r2SCAN gives the La–Lu complex (La<sub>Hf</sub>–Lu<sub>Hf</sub>) in monoclinic hafnium oxide in P2<sub>1</sub>/c a metastable transition level ε(-/2-) measured from the VBM of 0.48 eV.